Simulation summary

* cubic Cs$_2$AgSbCl$_6$, +1.2% equibiaxial strain in (111): WC calculated minimum direct band gap 2.264 eV
* magnesium manganese selenide MgMnSe$_2$ (space group Pna2$_1$): r²SCAN+rVV10 highest magnetic moment on any atom 4.26 μB, saturation magnetization 0.00 T, min(E$_{non}$-FM) − E$_{FM}$ -71 meV per magnetic atom
* Mg-Pb compound Mg$_2$Pb (space group Fm-3m): DFT-r2SCAN formation energy per atom -0.2 eV/atom [expt.: formation enthalpy -52.72 kJ/mol]
* Ca$_2$Mg$_2$As$_2$O (space group I4/mmm): DFT-HSE06 calculated minimum vertical gap between the valence and conduction bands 1.77 eV
* Sc-W-Tc-Os compound ScWTcOs (space group P4/nmm): DFT-r2SCAN mass per unit volume 13.55 g/cc, E$_{hull}$ (compound itself excluded from the hull) 32 meV atom⁻¹, cohesive energy 6.89 eV/atom, density of states at the Fermi level 0.24 per eV per atom
* CaSnP$_2$S$_6$ (space group P2$_1$): r²SCAN+rVV10 formation energy per atom -0.8 eV/atom
* Zn3STe2 (space group I-4m2): DFT-PBEsol lattice parameter along the a axis 4.142 angstrom, unit-cell edge length c 17.37 angstrom, mass per unit volume 5.387 g/cc, average nearest-neighbor distance ⟨d$_{NN}$⟩ 2.496 angstrom
* Ag$_2$SeI$_6$ (space group C2/m): r²SCAN, of the electrons alone, at long wavelengths Δn 1.886, optical refractive index 3.085
* ordered Ge$_{0.25}$Si$_{0.75}$ (space group P-4m2), +2.4% equibiaxial strain in (110): DFT-PBEsol bulk modulus 77 GPa
* calcium cobalt oxide Ca$_3$Co$_2$O$_6$ (space group C2/c): r²SCAN+U atomic volume 11 Å3/atom
* Ga$_2$Sb$_2$Te$_5$ (space group P3m1): r²SCAN with spin-orbit coupling VB-edge spin splitting Δ$_v$ from r2SCAN 0.000 meV, r2SCAN-calculated Rashba SOC parameter α of the VB edge 0.19 eV Å, r2SCAN share of the spin texture along one axis near the VBM 50 %, overall single-axis fraction of the VBM spin texture (r2SCAN) 50 %, r2SCAN spin splitting at the conduction band minimum 0.000 meV
* Ba$_4$Mo$_{13}$O$_{14}$N$_7$ (space group P4/mmm), treated as non-magnetic: DFT-r2SCAN bulk modulus 237 GPa
* LaTh$_2$PS$_4$ (space group Pna2$_1$): r²SCAN+rVV10 formation energy per atom -2.2 eV/atom
* potassium cobalt palladium fluoride K$_2$CoPdF$_6$ (space group P4/mmm): r²SCAN+U highest magnetic moment on any atom 2.58 μB, saturation magnetization 0.00 T, min(E$_{non}$-FM) − E$_{FM}$ -187 meV per magnetic atom
* zirconium platinum silicide ZrPt$_2$Si$_2$ (space group I4/mmm): PET-OMAD-S (machine-learned potential) bulk modulus 187 GPa
* SbVC$_2$ (space group R3m), ultrathin sheet, N = 4 layers: PBE+D3(BJ) cleavage energy E$_{cl}$ 0.5 J/m2